Ti$_5$GaS$_8$ (Cm)
functional: r2SCAN meta-GGA
field gradient Vzz (Ga): 1.65 ×10²¹ V/m²
field gradient's asymmetry (Ga): 0.05
quadrupole coupling size (Ga): 6.83 MHz
highest NQR line (Ga): 3.42 MHz

calcium fluoride (111) covered by Cu$_2$HgSiSe$_4$(010)
functional: r2SCAN+rVV10
work of separation: 0.293 J/m²
shortest distance across: 2.38 Å
interface dipole: 0.499 eV

RbB3N2H12 (P21/c)
functional: r2SCAN meta-GGA
nearest neighbours (N–H): 1.02 Å
nearest neighbours (B–H): 1.22 Å
nearest neighbours (Rb–H): 2.82 Å

NaMnS$_2$O$_8$ (C2/m)
functional: r2SCAN+U
net moment: 0.00 μB per atom

W2NbS6 (P-6m2)
functional: MGGAC
density of states within about 0.2 eV of the Fermi level: 0.309 states/eV per atom

wolframite-type indium tantalate (010) covered by iridium(001)
functional: r2SCAN+rVV10
remark: this method failed a lab check: a work of adhesion's change between two substrates
work of separation: 1.82 J/m²
work of adhesion (at most twice the metal's surface energy): 1.82 J/m²
contact angle: 119 degrees

ZnCaBaP$_2$ (Cmc2$_1$), La$_{\mathrm{Ba}}$
functional: HSE06 hybrid DFT
transition level above valence band (+1/0): 1.18 eV
transition level below conduction band (+1/0): 0.02 eV

BiSn$_2$In$_8$ (C2/m)
functional: r2SCAN meta-GGA
permittivity at 633 nm (ε1): -35
permittivity at 633 nm (ε2): 21